Calculated properties

Crystal  Space group  Functional  Onset of direct absorption at 1 per μm [eV]  Computed onset above band gap [eV]  Onset of direct absorption at 10 per μm [eV]  Direct absorption at 589 nm [per μm]  Efficiency of an ideal solar cell 0.5 μm thick by direct absorption [%]
C₂₇H₄₁NO₈S  P1  r²SCAN+rVV10 shifted to the HSE06 gap  4.48  0.00  4.48  0.00  0.0
Mg₃₀ZnMnO₃₂  P4/mmm  r²SCAN+U shifted to the HSE06 gap  5.91  1.71  6.69  0.00  0.0
LiMgAlF₆  P321  r²SCAN shifted to the HSE06 gap  10.47  0.09  10.92  0.00  0.0
C7H5Cl2FN2O3  P-1  r²SCAN+rVV10 shifted to the HSE06 gap  4.95  0.08  5.22  0.00  0.0
ScCr₂VO₆  R3  r²SCAN+U shifted to the HSE06 gap  3.12  0.01  3.97  0.00  2.2
CsUO₃F  P2₁/m  r²SCAN shifted to the HSE06 gap + SOC  3.65  0.08  3.99  0.00  0.7
strontium aluminate  C2  r²SCAN shifted to the HSE06 gap  6.49  0.60  7.17  0.00  0.0
C₈H₅NO₅  P2₁/c  r²SCAN+rVV10 shifted to the HSE06 gap  3.06  0.01  3.07  0.00  4.0
ordered Rb₀.₅K₁.₅CrO₄  P3̄m1  r²SCAN shifted to the HSE06 gap  4.61  0.08  4.67  0.00  0.0
NaAgTcCl6  P-31c  r²SCAN shifted to the HSE06 gap  2.90  0.13  3.01  0.00  5.8
C₁₀H₁₆ClNO  P2₁  r²SCAN+rVV10 shifted to the HSE06 gap  5.17  0.00  5.51  0.00  0.0
RaSi(PO₄)₂  C2/m  r²SCAN shifted to the HSE06 gap  8.09  1.06  8.94  0.00  0.0